First-principles data

Calculations on a Fe atom occupying a Cr lattice site (Fe(Cr)) in CrRu2Sn (R-3m) (1 in 8) with optB88-vdW yield a spin polarisation near the Fermi level of 1.63 %, a net spin moment of the cell of 2.281 μB and a largest spin moment on one atom of 3.153 μB.